Computed values

Compound  Symmetry  System  Method  r2SCAN+U band gap including 4f electrons [eV]
KNaPrNbO5  P4/nmm  U: 5, valence: 3  r2SCAN+U, with Pr³⁺ and U = 5 eV  3.66